Simulation summary

Ti3Zn7 (space group C2/m) | r2SCAN | ΔE_hull 70 meV atom⁻¹ | cohesive energy 2.63 eV per atom | density of states at the Fermi level 0.44 per eV per atom | unrenormalized Sommerfeld coefficient γ0 10.3 mJ/(mol K²) | calculated density 6.79 g cm⁻³
tetragonal Zn2Pd4MgGe (space group P4/mmm) | r2SCAN | ΔE_hull 54 meV atom⁻¹ | cohesive energy 3.66 eV per atom | density of states at the Fermi level 0.36 per eV per atom | unrenormalized Sommerfeld coefficient γ0 6.88 mJ/(mol K²) | calculated density 9.31 g cm⁻³
NiPd12Zn3 (space group P4/mmm) | r2SCAN | ΔE_hull 45 meV atom⁻¹ | cohesive energy 3.87 eV per atom | density of states at the Fermi level 1.06 per eV per atom | unrenormalized Sommerfeld coefficient γ0 39.8 mJ/(mol K²) | calculated density 11.05 g cm⁻³
MoSi2-type FeAl2 (space group I4/mmm) | PBEsol+DMFT | electronic specific heat coefficient 0.447 mJ/(mol K²)
tetragonal Al3Fe4Si (space group P4/mmm) | r2SCAN | isochoric molar heat capacity at 50 K 18.4 J/(mol K) | isochoric molar heat capacity at 100 K 73.6 J/(mol K) | isochoric molar heat capacity at 200 K 144.8 J/(mol K) | isochoric molar heat capacity at 298 K 171.2 J/(mol K) | isochoric molar heat capacity at 600 K 192.0 J/(mol K) | isochoric molar heat capacity at 1000 K 196.8 J/(mol K)
Mo2O3 (molybdenum(III) oxide), slab cut parallel to the (10-11) plane, film thickness ~10 Å | PBEsol+DMFT | electronic specific heat coefficient 7.890 mJ/(mol K²)
cubic SnAgYSr (space group F-43m) | r2SCAN | ΔE_hull 117 meV atom⁻¹ | cohesive energy 3.53 eV per atom | density of states at the Fermi level 0.39 per eV per atom | unrenormalized Sommerfeld coefficient γ0 3.72 mJ/(mol K²) | calculated density 6.01 g cm⁻³ | formation energy with SOC -0.524 eV per atom
HgAs2O6 (space group P-31m) | r2SCAN | S_vib at 50 K 16.2 J/(mol K) | S_vib at 100 K 45.0 J/(mol K) | S_vib at 200 K 106.2 J/(mol K) | S_vib at 298 K 161.1 J/(mol K) | S_vib at 600 K 289.8 J/(mol K) | S_vib at 1000 K 397.8 J/(mol K)
amorphous Mo44B40Co10W6 | r2SCAN (remark: a learned potential made the glass) | S_vib at room temperature 2.66 k_B per atom | phonon zero-point energy 59.9 meV atom⁻¹
hexagonal GaMgY (space group P6_3/mmc) | r2SCAN | ΔE_hull 61 meV atom⁻¹ | cohesive energy 3.41 eV per atom | density of states at the Fermi level 0.16 per eV per atom | unrenormalized Sommerfeld coefficient γ0 1.14 mJ/(mol K²) | calculated density 4.59 g cm⁻³
orthorhombic Pd5Sr4P5 (space group Cmcm) | r2SCAN | ΔE_hull 0.0 meV atom⁻¹ | cohesive energy 4.25 eV per atom | density of states at the Fermi level 0.35 per eV per atom | unrenormalized Sommerfeld coefficient γ0 11.3 mJ/(mol K²) | calculated density 6.07 g cm⁻³
monoclinic InPd6Sr2Si (space group C2/m) | r2SCAN | ΔE_hull 84 meV atom⁻¹ | cohesive energy 4.17 eV per atom | density of states at the Fermi level 0.31 per eV per atom | unrenormalized Sommerfeld coefficient γ0 7.3 mJ/(mol K²) | calculated density 7.38 g cm⁻³
orthorhombic AlGaCuZr (space group Pmmm) | r2SCAN | ΔE_hull 64 meV atom⁻¹ | cohesive energy 4.47 eV per atom | density of states at the Fermi level 0.33 per eV per atom | unrenormalized Sommerfeld coefficient γ0 3.12 mJ/(mol K²) | calculated density 6.50 g cm⁻³
tetragonal Pt12RhSb3 (space group P4/mmm) | r2SCAN | ΔE_hull 100 meV atom⁻¹ | cohesive energy 5.18 eV per atom | density of states at the Fermi level 0.64 per eV per atom | unrenormalized Sommerfeld coefficient γ0 24.2 mJ/(mol K²) | calculated density 17.85 g cm⁻³ | formation energy with SOC -0.072 eV per atom
tetragonal IrMnO4 (space group I4_1md) | r2SCAN+U | ΔE_hull 16 meV atom⁻¹ | density of states at the Fermi level 0.31 per eV per atom | unrenormalized Sommerfeld coefficient γ0 4.32 mJ/(mol K²) | calculated density 8.49 g cm⁻³ | formation energy with SOC -1.442 eV per atom
orthorhombic Ni4TiHf2Si4 (space group Immm) | r2SCAN | ΔE_hull 16 meV atom⁻¹ | cohesive energy 5.80 eV per atom | density of states at the Fermi level 0.21 per eV per atom | unrenormalized Sommerfeld coefficient γ0 5.4 mJ/(mol K²) | calculated density 8.37 g cm⁻³ | formation energy with SOC -0.833 eV per atom